r2SCAN+rVV10 run on BiNi2Te3 (R-3m, no. 166) finished: unscreened intraband plasma energy = 4.34 eV, minimum unscreened plasma energy over polarizations = 3.22 eV, lowest plasmon frequency = 17.54 eV, plasmonic FOM (−Re ε/Im ε) at 633 nm = 0.32, total solar absorptance of an opaque surface = 39 %, T_lum (film thickness 10 nm) = 28 %